## Ca3CoO6Ti (R-3c, No. 167)
rigid-ion Morse (force field) results
cell volume V (hexagonal axes): 804.8 Å³
number of atoms in the cell: 66
volume per atom: 12.19 Å³

## HfN3TiZr (Imm2, No. 44)
r²SCAN results
volume of the unit cell (Z = 2): 133.7 Å³
volume per atom: 11.14 Å³

## Al5Co4Zn (P4/mmm, No. 123)
r²SCAN results
volume of the conventional unit cell (10 atoms): 119.0 Å³
volume per atom: 11.90 Å³

## Al4Bi2PSb (P3m1, No. 156)
r²SCAN results
volume of the conventional unit cell: 227.7 Å³
number of formula units Z: 1

## SnBi (R-3m)
GGA-PBE results
unit-cell volume (hexagonal axes): 181.5 Å³
number of atoms in the cell: 6
volume per atom: 30.25 Å³

## strontium tellurite (P2_1/c, No. 14)
r2SCAN+rVV10 results
volume of the conventional unit cell (20 atoms): 335.0 Å³

## InO7Ru2Y (Imma, No. 74)
r2SCAN+rVV10 results
remark: not the ground state
cell volume (44 atoms): 507.5 Å³

## FeGeMn (P4/nmm, No. 129)
r2SCAN+rVV10 results
cell volume (Z = 2): 80.04 Å³

## Bi2HfO6Sr (R3, No. 146)
HSE results
unit-cell volume (hexagonal axes, Z = 3): 484.3 Å³

## Al2O5Si (Cmcm, No. 63)
GGA-PBEsol results
unit cell volume (32 atoms): 300.9 Å³

## Al6As4InSb3 (C2/m, No. 12)
r²SCAN results
conventional cell volume (Z = 2): 591.6 Å³
volume per atom: 21.13 Å³

## Cd5ClHS5 (Pmn2_1, No. 31)
HSE06+D3 results
unit cell volume (Z = 2): 542.6 Å³

## Mn3GeAs4 (I-42m)
r²SCAN results
cell volume (16 atoms): 378.4 Å³
volume per atom: 23.65 Å³

## F3RbSn (Pmmn, No. 59)
r2SCAN+rVV10 results
unit cell volume (10 atoms): 207.0 Å³

## Cu2CoIrS4 (Pm)
LDA+U results
cell volume V: 131.4 Å³
number of atoms in the cell: 8
volume per atom: 16.43 Å³

## Al2Pt (I4/mmm, No. 139)
DFT-LDA results
cell volume V: 88.05 Å³
number of formula units Z: 2